Q: What does vdW-DF3-opt2 give for Mg3PdAl3Sn2 (P-62m)?
A: The conventional cell volume is 180.7 Å³ and the number of formula units Z is 1.

Task: estimate the SevenNet-l3i5 (machine-learned potential) result for W3GeSi5 (Fmm2).
Answer: conventional cell volume 503.9 Å³ and number of formula units Z 4

Q: What does mBEEF give for Hf3ZrN2 (Amm2)?
A: The conventional cell volume is 182.3 Å³ and the number of atoms in the cell is 12.

Task: estimate the r²SCAN+rVV10 result for SnBr2 (P21/m).
Answer: conventional cell volume (Z = 2) 205.7 Å³

Q: What does DFT-r2SCAN give for Zr3RuZn2 (P4/mmm)?
A: The conventional cell volume (6 atoms) is 107.9 Å³.

Q: What does DFT-r2SCAN give for Hf2Zr2NbC4N (R-3m)?
A: The conventional cell volume (hexagonal axes, 30 atoms) is 367.5 Å³ and the volume per atom is 12.25 Å³.

Task: estimate the r²SCAN+rVV10 result for NaCl-type MnN.
Answer: conventional cell volume (8 atoms) 72.80 Å³ and volume per atom 9.100 Å³

Task: estimate the HISS result for Mg2Rh (C2/c).
Answer: conventional cell volume (Z = 4) 195.0 Å³

Task: estimate the DFT-r2SCAN result for Sr2NdMn2O7 (I4/mmm).
Answer: conventional cell volume (24 atoms) 294.7 Å³

Q: What does DFT-r2SCAN give for hcp Tc?
A: The conventional cell volume is 28.40 Å³, the number of atoms in the cell is 2 and the volume per atom is 14.20 Å³.

Q: What does DFT-r2SCAN give for Ti3VMo4Pd4 (I4mm)?
A: The conventional cell volume (24 atoms) is 365.8 Å³.

Q: What does DFT-HSE06 give for Mg2Al2O5 (Pmma)?
A: The conventional cell volume is 671.8 Å³, the number of formula units Z is 8 and the volume per atom is 9.330 Å³.

Task: estimate the DFT-r2SCAN result for As2O3 (P-3m1).
Answer: conventional cell volume (Z = 1) 57.87 Å³

Task: estimate the SevenNet-0 (machine-learned potential) result for Ca4Pd3Zn (Pmm2).
Answer: conventional cell volume 198.6 Å³ and number of atoms in the cell 8

Task: estimate the MACE-MPA-0 (machine-learned potential) result for HfZrSi2 (P21/m).
Answer: conventional cell volume 138.5 Å³, number of atoms in the cell 8 and volume per atom 17.32 Å³

Task: estimate the DFT-PBEsol result for MnFe2Ni9 (P4/mmm).
Answer: conventional cell volume 128.2 Å³ and number of formula units Z 1

Q: What does PET-OMat-S (machine-learned potential) give for HfPb4Ge5 (I-4)?
A: The conventional cell volume (20 atoms) is 652.0 Å³.

Task: estimate the DFT-r2SCAN result for KC2Sb (Cmcm).
Answer: conventional cell volume 709.1 Å³ and number of atoms in the cell 32

Task: estimate the DFT-PBE result for Al5GaWO12 (P1).
Answer: conventional cell volume 180.5 Å³, number of formula units Z 1 and volume per atom 9.500 Å³

Task: estimate the GFN1-xTB (tight binding) result for r-BN (R3m).
Answer: conventional cell volume (hexagonal axes, Z = 3) 55.46 Å³ and volume per atom 9.244 Å³

Task: estimate the SCAN result for NiAgAl2 (Fm-3m).
Answer: conventional cell volume (Z = 4) 216.6 Å³

Q: What does DFT-r2SCAN give for BaZnGa2Ge (Imm2)?
A: The conventional cell volume is 220.4 Å³ and the number of formula units Z is 2.

Q: What does PET-OMat-S (machine-learned potential) give for BaZrPb6 (P4/mmm)?
A: The conventional cell volume is 246.5 Å³, the number of formula units Z is 1 and the volume per atom is 30.82 Å³.

Task: estimate the r²SCAN+rVV10 result for Li2ErYTe4 (R-3m).
Answer: conventional cell volume (hexagonal axes, 24 atoms) 678.2 Å³